First-principles data

CdHg2Se3 (space group Imm2), temperature: 300, grain: 20 by r2SCAN => four-phonon scattering fraction for heat-carrying modes at 300 K from the Boltzmann transport equation with r2SCAN 44.8 %, phonon mean free path at 50% cumulative lattice thermal conductivity at 300 K (BTE, r2SCAN) 7.6 nm